DFT results

- La$_8$Bi$_4$SbTe$_3$ in R-3m, neutral missing lanthanum atom (next to 3 Bi and 3 Te), 32-atom cell, from the pure elements: hybrid DFT (HSE06) (remark: doubtful: it includes the strain energy of another functional's geometry) formation energy 2.8 eV
- C$_{26}$H$_{20}$N$_2$O$_4$S$_4$ in P-1: r2SCAN+rVV10 electron band mass 3.60 mₑ
- Ag$_2$MgInF$_7$ weberite, neutral missing silver atom, site 4c at 0.25 0.25 0.25, Ag-rich: DFT (r2SCAN) unrelaxed E$_{form}$ 1.43 eV, ΔM$_{net}$ 1 Bohr magnetons
- SiN glass (atomic ratio Si:N = 42.9:57.1), niobium substituting for silicon: hybrid DFT (HSE06) (remark: this method failed its lab check in oxides; a learned potential made the glass) σ[ε(+1/0)] over sites, level referenced to the VBM 0.28 eV, σ[ε(0/-1)] over sites, level referenced to the VBM 0.35 eV, σ[ε(+1/-1)] over sites, level referenced to the VBM 0.15 eV
- Cu3GeBr2F6 in C2/m: r2SCAN+U Cu 3d orbital occupancy per atom 9.7, mean energy of the filled copper 3d states measured from the Fermi level -2.24 eV, Ge 4s orbital occupancy per atom 0.5, mean energy of the filled germanium 4s states measured from the Fermi level -9.72 eV, Ge 4p orbital occupancy per atom 0.7, mean energy of the filled germanium 4p states measured from the Fermi level -6.90 eV
- SrAs in P-62m, (10-10) surface, ending in Sr over 2 As, Sr and Sr2As2, from the bulk band edges: r2SCAN+rVV10 CBM depth below vacuum 2.8 eV
- Mg$_2$Mn(PO$_4$)$_2$ (13-1) in P2$_1$/c, O-terminated, with O, O and O beneath, from the bulk band edges: hybrid DFT (HSE06) CBM depth below vacuum 2.0 eV
- RhGe13Si17P in Pm: DFT (r2SCAN) elastic tensor component C$_{46}$ -0.1 GPa
- Au$_8$Zn$_3$Al$_2$ in Cmmm: DFT (r2SCAN) mean atomic volume 17 A^3/atom
- ordered Ba$_{0.5}$Sr$_{0.5}$Ga$_2$ in F-43m: hybrid DFT (HSE06) lowest ω$_{opt}$(Γ) (< 0 if imaginary) 71.65 1/cm
- ScPd7Ge2 in I4/mmm: DFT (r2SCAN) CIELAB lightness L* 80, colour parameter a* -3, color parameter b* 1, C*$_{ab}$ 3
- NaK2SbCl6 in R3, #146, Ra_K (site 2 of 2), 1 in 8: DFT-PBEsol M$_{tot}$ per cell 1 Bohr magnetons, highest spin magnetic moment among all atomic sites 0.122 Bohr magnetons
- Pmc21 AlInN2(010) [wurtzite (10-10)] on Pnma Sr2Si(100): r2SCAN+rVV10 work of separation W$_{sep}$ 1.99 J/m2, shortest distance across the interface 2.44 Å, interfacial dipole shift 2.07 eV
- CaCoSb$_2$ in P4/nmm: hybrid DFT (HSE06) net magnetization 0.5 μB/atom
- LaMo$_2$Ge$_2$C in P4/mmm: PET-OMAD-S (machine-learned potential) lowest ω$_{opt}$(Γ) (< 0 if imaginary) 56.65 1/cm
- InCr$_2$V$_2$Te$_8$ in Imm2: r2SCAN+rVV10 m(Cr) 3.11 Bohr magnetons, m(V) 1.95 Bohr magnetons
- Sr2LaNi9 in R-3m: DFT (r2SCAN) formation energy per atom -0.1 eV atom⁻¹
- Er$_2$PoS$_2$ in Immm: hybrid DFT (HSE06) (remark: 4f levels left out) calculated band gap 2.1 eV
- ruarsite (RuAsS) in P2$_1$/c: DFT (r2SCAN) elastic tensor component C$_{44}$ 100 GPa, elastic tensor component C$_{55}$ 100 GPa, elastic tensor component C$_{66}$ 116 GPa, elastic tensor component C$_{15}$ 18.8 GPa, elastic tensor component C$_{25}$ -16.9 GPa, elastic tensor component C$_{35}$ -18.3 GPa
- HfNi$_6$Si$_4$ in P-6m2: DFT (r2SCAN) volume-normalised absorption cross-section of a small spherical particle in water over 400–700 nm 14 μm²/μm³, volume-normalised absorption cross-section of a small spherical particle in water over 700–1350 nm 5.7 μm²/μm³
- Zr$_3$Pd$_4$Bi$_4$ in I-42m: DFT (r2SCAN) highest phonon frequency ω$_{max}$ 202 1/cm, highest long-wavelength LO phonon frequency ω$_{LO}$ 202 1/cm, average phonon frequency ⟨ω⟩ 130 1/cm, equivalent Debye temperature for the first phonon frequency moment 249 K, widest phononic band gap 9 1/cm, energy of zero-point lattice vibrations 24.2 meV/atom
- RbAgReBr$_6$ in P-31c: r2SCAN+rVV10 Br 4p orbital occupancy per atom 5.4, Br 4p-band center vs. VBM (occupied states) -2.45 eV
- Sc2Se2Te in R-3m: DFT (LDA) elastic constant C$_{13}$ 14.35 GPa, elastic constant C$_{33}$ 45.23 GPa, elastic constant C$_{44}$ 9.47 GPa, Poisson's ratio from the Hill-averaged bulk and shear moduli 0.269
- tantalum tetraiodide (100) in C2/m: r2SCAN+rVV10 surface energy per unit area 0.2 J/m2
- silicon phosphide, neutral missing phosphorus atom in a sheet, 64-atom cell, P-rich: DFT (r2SCAN) (remark: doubtful) formation energy 3.2 eV
- MgHf$_2$B$_6$ in P6/mmm, on the lattice of MgTi2B6: DFT-PBEsol mean density of states in a window of roughly ±0.2 eV centred on E$_F$ 0.141 states/eV per atom, polycrystalline shear modulus in the Voigt-Reuss-Hill approximation 277.7 GPa, Hill-averaged Young's modulus 653.4 GPa, elastic constant C$_{11}$ 721.0 GPa, elastic constant C$_{12}$ 135.5 GPa, elastic constant C$_{13}$ 176.8 GPa
- FeCoB$_2$ in Imm2: RPA@r2SCAN (remark: doubtful: it includes the strain energy of another functional's geometry) formation energy per atom 0.0 eV atom⁻¹
- CdHg5S4Te2 in P3m1, +2% uniaxial strain along [11-20]: Stillinger-Weber (force field) lowest ω$_{opt}$(Γ) (< 0 if imaginary) 23.28 1/cm
- B2 YCd in Pm-3m, (111) surface, ending in Cd over Y: DFT (r2SCAN) work function φ 3.7 eV
- YbBi$_2$O$_4$Br in P4/mmm, at 600 K: DFT (r2SCAN) 100 × F$_{cubic}$/F$_{harmonic}$ at classical thermal displacements 21, four-phonon percentage of the total scattering rate of heat-carrying phonons 16, wave-like tunneling share of κ$_L$ in percent 10
- La2Y4Ge3O2 in I4/mmm: DFT (r2SCAN) principal EFG component V$_{zz}$ at the O site 0.72 ×10²¹ V/m², η of the EFG at O 0.00, O quadrupolar coupling constant C$_Q$ (absolute value) 0.443 MHz, highest O NQR frequency 0.133 MHz
- Cs3RbK2H6 in C2/m: r2SCAN+rVV10 E_above_hull 16 meV/atom, cohesive energy of the solid 1.87 eV atom⁻¹, crystal density 2.90 g cm⁻³